{"compound": "Cd5SeTe4", "space_group": "#82", "method": "r²SCAN+rVV10", "volume of the unit cell [Å³]": 665.3, "number of formula units Z": 2, "volume per atom [Å³]": 33.26}
{"compound": "NbO2F", "space_group": "#9", "method": "LDA", "volume of the unit cell [Å³]": 212.3, "number of formula units Z": 4}
{"compound": "HgOHF", "space_group": "#19", "method": "r²SCAN+rVV10", "volume of the unit cell [Å³]": 199.0, "number of formula units Z": 4, "volume per atom [Å³]": 12.44}
{"compound": "TaCaN2", "space_group": "#194", "method": "r²SCAN", "volume of the unit cell [Å³]": 95.76, "number of formula units Z": 2, "volume per atom [Å³]": 11.97}
{"compound": "Zr2Y", "space_group": "#63", "method": "r²SCAN", "volume of the unit cell [Å³]": 314.6, "number of atoms in the cell": 12}
{"compound": "InZnPdRh", "space_group": "#35", "method": "HSE", "volume of the unit cell [Å³]": 122.6, "number of atoms in the cell": 8}
{"compound": "YAgMgTe3", "space_group": "R3m", "method": "r²SCAN", "volume of the unit cell (hexagonal axes) [Å³]": 585.9, "number of atoms in the cell": 18}
{"compound": "PtCo2Mo", "space_group": "#123", "method": "SevenNet-0 (machine-learned potential)", "volume of the unit cell [Å³]": 51.66, "number of formula units Z": 1, "volume per atom [Å³]": 12.92}
{"compound": "SiSe2", "space_group": "#136", "method": "optB88-vdW", "volume of the unit cell [Å³]": 134.8, "number of atoms in the cell": 6, "volume per atom [Å³]": 22.47}
{"compound": "ordered InBr0.8I0.2", "space_group": "#12", "method": "r²SCAN", "volume of the unit cell [Å³]": 745.9, "number of atoms in the cell": 20}
{"compound": "Li4Mn(PO4)P", "space_group": "P-421m", "method": "HSE", "volume of the unit cell (22 atoms) [Å³]": 261.1, "volume per atom [Å³]": 11.87}
{"compound": "Al4IrRh3", "space_group": "#123", "method": "SevenNet-0 (machine-learned potential)", "volume of the unit cell [Å³]": 108.8, "number of formula units Z": 1}